First-principles data

r²SCAN+rVV10 gives CuScTe2 [P-3m1] (ISPIN = 1) a shear modulus of 28.7 GPa and a Young's modulus of 75.4 GPa.

DFT-r2SCAN predicts that BaYPd2As2 [P-3m1] has a band centre from the Fermi level (filled shells, As 4s) of -10.87 eV, an electrons per atom (filled shells, As 4p) of 4.1 and a band centre from the Fermi level (filled shells, As 4p) of -2.72 eV.

DFT-r2SCAN gives Ag2AuIn [I4/mmm] a states at Fermi level with spin-orbit coupling of 0.27 per eV per atom.

r²SCAN+U predicts that VWF6 [R-3] has an other spins edge below the valence band top of 5.26 eV and an other spins edge above the conduction band bottom of 1.81 eV.

GFN1-xTB (tight binding) predicts that TaW3Se8 [P-6m2] has a volume of 18.7 Å³ per atom.

DFT (LDA) gives Gd3Ga5O12 [Ia-3d] (remark: in its own antiferromagnetic order) a net moment of 0.00 μB per atom.

DFT-r2SCAN predicts that Ag2In2GeS6 [Cc] has a rms displacement at 298 K (Ag, a) of 0.180 Å, a rms displacement at 298 K (Ag, b) of 0.182 Å, a rms displacement at 298 K (Ag, c) of 0.190 Å, a rms displacement at 298 K (In, a) of 0.113 Å, a rms displacement at 298 K (In, b) of 0.135 Å and a rms displacement at 298 K (In, c) of 0.111 Å.

DFT-r2SCAN predicts that hexagonal WC (uniaxial [1-100] strain of -1.2%) has a mean transverse strain of 0.271 %.

DFT-HSE06 predicts that Cs2CeBi2S6 [C2/m] has a calculated band gap of 1.99 eV.

r²SCAN+SOC gives NiPt5 [P4/mmm] a magnetic anisotropy constant of -1.39 MJ/m³, a magnetic anisotropy energy of -0.76 meV per magnetic atom and a spin magnetisation of 0.38 T.

DFT-r2SCAN gives Ta4Mo3Rh [Pmmm] a permittivity at 633 nm (ε1) of -2.6 and a permittivity at 633 nm (ε2) of 37.

r²SCAN+rVV10 gives Hf2Si(211) with a Li(110) overlayer a work of separation of 1.88 J/m², a shortest distance across of 2.54 Å and a contact potential of -1.00 eV.

DFT-PBEsol predicts that Ca3Hg2Ga [P4/mmm] (on the lattice of Ca3Ag2Ga) has a lowest optical phonon at the zone centre (negative if imaginary) of 52.62 cm⁻¹.

WC gives Ti2ZnN [Cmcm] a density of states within about 0.4 eV of the Fermi level of 0.546 states/eV per atom.

r²SCAN+rVV10 gives Cs10AlO5 [Pnnm] an electrons outside the atoms per formula unit of 0.18.

DFT-HSE06 predicts that a complex of La replacing Hf and W replacing Hf in HfZrO4 [Pc] (alloy with ordered site occupancy) (remark: some electrons of La_Hf–W_Hf(-4) may be the host's own) has a transition level above valence band (-2/-4) of 5.02 eV and a transition level below conduction band (-2/-4) of 0.56 eV.

DFT (LDA) predicts that CeCoGeH [P4/nmm] (remark: doubtful: it includes the strain energy of another functional's geometry) has an energy of formation of -0.67 eV per atom.

BEEF-vdW predicts that In3AlSb2As2 [R3m] (under biaxial strain of +2.4% in the (0001) plane) has a density of states within about 0.2 eV of the Fermi level of 0.051 states/eV per atom, an energy relative to the unstrained cell of 9.491 meV/atom and a mean in-plane stress, positive in tension of 1.907 GPa.

DFT-r2SCAN predicts that the (10-10) surface of ErZnAl [P63/mmc] (ending in half a plane of Er over ZnAl) has a surface energy of 1.85 J/m².

DFT-r2SCAN gives DyBi2O4Cl [P4/mmm] (remark: 4f levels left out) an energy above hull of 0.0 meV/atom, a density of 8.45 g/cm³ and a formation energy with spin-orbit coupling of -2.159 eV/atom.

DFT-r2SCAN gives Ca3PtO6 [R-3] a bulk modulus of 112 GPa.

r²SCAN+U shifted to the HSE06 gap gives CoMn2O4 [P4_1] a refractive index at 589 nm (across c) of 3.22 and a refractive index at 589 nm (along c) of 3.24.

DFT-r2SCAN gives Sr2Ag2SeSF2 [P4mm] a mean Bader basin volume (Ag) of 18.9 Å³, a mean Bader basin volume (Sr) of 17.3 Å³, a mean Bader basin volume (Se) of 29.5 Å³, a mean Bader basin volume (S) of 26.2 Å³ and a mean Bader basin volume (F) of 14.0 Å³.

DFT-r2SCAN predicts that Ba3LaPt2O9 [C2/c] has a field gradient Vzz (La) of -3.66 ×10²¹ V/m², a field gradient's asymmetry (La) of 0.66, a quadrupole coupling size (La) of 18.2 MHz and a highest NQR line (La) of 3.73 MHz.

DFT-r2SCAN predicts that Ca3Au4In2Ga2 [P-3m1] has an energy of formation of -0.66 eV per atom.

DFT-r2SCAN predicts that FeRhCu2 [I-4m2] has a field gradient Vzz (Fe) of -1.82 ×10²¹ V/m², a field gradient's asymmetry (Fe) of 0.00, a field gradient Vzz (Rh) of 0.52 ×10²¹ V/m² and a field gradient's asymmetry (Rh) of 0.00.

DFT-HSE06 predicts that SnPO4 [C2/c] has an energy of formation of -2.01 eV per atom.

PBEsol+DMFT gives ZrVAl2 [P4/mmm] a largest lasting moment of a d shell in the paramagnet of 0.341 μB, a largest instantaneous moment of a d shell of 1.932 μB and a mass enhancement of the quasiparticles of 1.210.

DFT-HSE06 gives SrBiCuS3 [P2_1/m] an electronic permittivity of 7.10, a refractive index of 2.66, a birefringence of 0.405, a reflectance below the gap of 0.206 and an electronic polarisability of 22.8 Å³ per formula unit.

DFT-r2SCAN gives PrPdPb [P-62m] a states at Fermi level with spin-orbit coupling of 0.37 per eV per atom.

r²SCAN with HSE06 band edges predicts that a C monovacancy in Y4C7 [P2_1/c] (Wyckoff position 2a at (0, 0, 0), chemical potentials most favourable to the defect) has a formation energy with Fermi level at valence band top (charge +3) of -0.64 eV, a formation energy with Fermi level at valence band top (charge +2) of -0.61 eV, a formation energy with Fermi level at valence band top (charge +1) of -0.32 eV and a formation energy with Fermi level at valence band top (charge 0) of -0.01 eV.

Experimentally, Mn2TiO4 (spinel, Fd-3m) has a saturation moment per atom of 0.071 μB (4.2 K, saturation). r²SCAN+U gives ordered inverse spinel Mn2TiO4 a net moment of 0.00 μB per atom.